First-principles data

According to r2SCAN+U, BaMn(PO4)2 (space group No. 147) has an rms thermal displacement of O atoms parallel to c at 298 K of 0.098 angstrom and an O RMS displacement ⊥ c at 298 K of 0.083 angstrom.
According to DFT-r2SCAN, Cu4HfS4 (space group No. 121) has an rms thermal displacement of Cu atoms parallel to c at 298 K of 0.127 angstrom, a Cu RMS displacement ⊥ c at 298 K of 0.129 angstrom, an rms thermal displacement of Hf atoms parallel to c at 298 K of 0.078 angstrom, a Hf RMS displacement ⊥ c at 298 K of 0.069 angstrom, an rms thermal displacement of S atoms parallel to c at 298 K of 0.097 angstrom and a S RMS displacement ⊥ c at 298 K of 0.094 angstrom.